1. Ca3Pt2Si4 (No. 12): r²SCAN plasma frequency 3.89 eV, rms Fermi velocity 5.53 ×10⁵ m/s, resistivity times mean free path 19.3 ×10⁻¹⁶ Ω m², lowest plasma frequency 2.64 eV, highest plasma frequency 5.16 eV, resistivity times mean free path along best axis 11.5 ×10⁻¹⁶ Ω m²
2. Nb2PdPt6 (C2/m): r²SCAN plasma frequency 3.15 eV, rms Fermi velocity 3.42 ×10⁵ m/s, resistivity times mean free path 18.2 ×10⁻¹⁶ Ω m², lowest plasma frequency 2.91 eV, highest plasma frequency 3.36 eV, resistivity times mean free path along best axis 15.2 ×10⁻¹⁶ Ω m²
3. Nb3Ru2Ta (No. 65): r²SCAN plasma frequency 4.32 eV, rms Fermi velocity 5.22 ×10⁵ m/s, resistivity times mean free path 15.0 ×10⁻¹⁶ Ω m², lowest plasma frequency 3.89 eV, highest plasma frequency 4.60 eV, resistivity times mean free path along best axis 12.7 ×10⁻¹⁶ Ω m²
4. Co4Ir3 (I4/mmm): r²SCAN plasma frequency 5.35 eV, rms Fermi velocity 3.75 ×10⁵ m/s, resistivity times mean free path 7.17 ×10⁻¹⁶ Ω m², lowest plasma frequency 2.95 eV, highest plasma frequency 6.21 eV, resistivity times mean free path along best axis 5.26 ×10⁻¹⁶ Ω m²
5. eta-carbide-type Co3Mo3N: r²SCAN plasma frequency 1.81 eV, rms Fermi velocity 1.52 ×10⁵ m/s, resistivity times mean free path 26.4 ×10⁻¹⁶ Ω m², spin polarisation of current -35 %
6. Ga4IrPd3Y2 (No. 115): r²SCAN plasma frequency 4.69 eV, rms Fermi velocity 5.06 ×10⁵ m/s, resistivity times mean free path 12.7 ×10⁻¹⁶ Ω m², lowest plasma frequency 3.90 eV, highest plasma frequency 5.04 eV, resistivity times mean free path along best axis 11.0 ×10⁻¹⁶ Ω m²
7. Ga2YZn5 (No. 71): r²SCAN plasma frequency 4.96 eV, rms Fermi velocity 7.60 ×10⁵ m/s, resistivity times mean free path 16.7 ×10⁻¹⁶ Ω m², lowest plasma frequency 4.63 eV, highest plasma frequency 5.52 eV, resistivity times mean free path along best axis 14.6 ×10⁻¹⁶ Ω m²
8. BiCu3Pd4 (No. 123): r²SCAN plasma frequency 4.42 eV, rms Fermi velocity 5.74 ×10⁵ m/s, resistivity times mean free path 16.2 ×10⁻¹⁶ Ω m², lowest plasma frequency 4.08 eV, highest plasma frequency 5.03 eV, resistivity times mean free path along best axis 13.6 ×10⁻¹⁶ Ω m²
9. Mg2Rh5Si2As (P4/mbm): r²SCAN plasma frequency 3.31 eV, rms Fermi velocity 5.55 ×10⁵ m/s, resistivity times mean free path 26.4 ×10⁻¹⁶ Ω m², lowest plasma frequency 2.20 eV, highest plasma frequency 4.83 eV, resistivity times mean free path along best axis 12.9 ×10⁻¹⁶ Ω m²
10. AgRh3Sc4 (No. 123): r²SCAN plasma frequency 4.34 eV, rms Fermi velocity 5.53 ×10⁵ m/s, resistivity times mean free path 15.5 ×10⁻¹⁶ Ω m², lowest plasma frequency 4.15 eV, highest plasma frequency 4.71 eV, resistivity times mean free path along best axis 14.0 ×10⁻¹⁶ Ω m²
11. Mg6Pd2Sn (No. 71): r²SCAN plasma frequency 4.11 eV, rms Fermi velocity 5.78 ×10⁵ m/s, resistivity times mean free path 18.5 ×10⁻¹⁶ Ω m², lowest plasma frequency 3.81 eV, highest plasma frequency 4.43 eV, resistivity times mean free path along best axis 16.4 ×10⁻¹⁶ Ω m²
12. Pd8SeSi2 (No. 12): r²SCAN plasma frequency 4.13 eV, rms Fermi velocity 5.58 ×10⁵ m/s, resistivity times mean free path 16.9 ×10⁻¹⁶ Ω m², lowest plasma frequency 3.23 eV, highest plasma frequency 4.55 eV, resistivity times mean free path along best axis 14.1 ×10⁻¹⁶ Ω m²
13. Cu8LaSc3 (No. 156): r²SCAN plasma frequency 3.39 eV, rms Fermi velocity 3.25 ×10⁵ m/s, resistivity times mean free path 14.6 ×10⁻¹⁶ Ω m², lowest plasma frequency 2.33 eV, highest plasma frequency 3.81 eV, resistivity times mean free path along best axis 11.8 ×10⁻¹⁶ Ω m²
14. YHfIn6 (P4/mmm): r²SCAN plasma frequency 5.15 eV, rms Fermi velocity 8.47 ×10⁵ m/s, resistivity times mean free path 17.3 ×10⁻¹⁶ Ω m², lowest plasma frequency 5.10 eV, highest plasma frequency 5.27 eV, resistivity times mean free path along best axis 16.9 ×10⁻¹⁶ Ω m²
15. Ag2Al3Ca (No. 191): r²SCAN plasma frequency 5.48 eV, rms Fermi velocity 9.36 ×10⁵ m/s, resistivity times mean free path 16.0 ×10⁻¹⁶ Ω m², lowest plasma frequency 5.43 eV, highest plasma frequency 5.50 eV, resistivity times mean free path along best axis 15.8 ×10⁻¹⁶ Ω m²
16. AuCuZn4 (No. 12): r²SCAN plasma frequency 8.09 eV, rms Fermi velocity 11.5 ×10⁵ m/s, resistivity times mean free path 9.05 ×10⁻¹⁶ Ω m², lowest plasma frequency 7.65 eV, highest plasma frequency 8.45 eV, resistivity times mean free path along best axis 8.54 ×10⁻¹⁶ Ω m²